Calculated properties

ferrous bromide (#164); vdW-DF-cx; volume of the unit cell (Z = 1) 71.28 Å³
PbSc2Se4 (#62); PET-OMAD-S (machine-learned potential); unit-cell volume (Z = 4) 667.6 Å³
Ba2Ga(OH)7 (C2/c); r2SCAN; unit cell volume (68 atoms) 741.9 Å³; volume per atom 10.91 Å³
C6H4Cl2O2 (#14); r²SCAN+rVV10; volume of the unit cell (Z = 4) 650.2 Å³; volume per atom 11.61 Å³
Mg2AgGaS4 (I-42m); PET-MAD-S 1.6 (machine-learned potential); unit cell volume (Z = 2) 354.2 Å³; volume per atom 22.14 Å³
MnCo3 (P4/mmm); MEAM (force field); conventional cell volume (Z = 1) 44.76 Å³
CuAl2-type dichromium boride; PBEsol; cell volume 109.5 Å³; number of formula units Z 4
kesterite ZnAg2SiS4; r²SCAN+rVV10; unit cell volume (Z = 2) 327.5 Å³
Ga2InAsSb2 (#156); SevenNet-0 (machine-learned potential); volume of the conventional unit cell (Z = 1) 179.4 Å³
Al3Th3La2C (#193); r²SCAN+rVV10; unit-cell volume 473.9 Å³; number of atoms in the cell 18
Co4NbTa (#164); PBE; cell volume 152.8 Å³; number of formula units Z 2; volume per atom 12.73 Å³
CsNa2I3 (P-3m1); r2SCAN; unit cell volume 244.9 Å³; number of formula units Z 1
GaIn5Sb6 (#115); PBEsol; volume of the conventional unit cell 404.3 Å³; number of formula units Z 1
Zn3Zr2Sc (#123); HSE12s; unit cell volume (6 atoms) 112.3 Å³
NiScP (#189); r2SCAN; unit-cell volume 124.8 Å³; number of formula units Z 3
Cd4Se3S (#221); PBEsol; cell volume V (8 atoms) 174.2 Å³; volume per atom 21.77 Å³